Simulation summary

Q: What does r2SCAN+rVV10 give for F-43m ZnTe (110) grown on Pm-3m BaZrO₃ (110)?
A: The W_sep is 1.06 J m⁻², the minimum interfacial distance is 1.96 angstrom and the interface dipole is 1.54 eV.

Q: What does r2SCAN+rVV10 give for Im-3m V (110) grown on F-43m ZnTe (110) (remark: this method failed a lab check: work of separation)?
A: The W_sep is 2.21 J m⁻².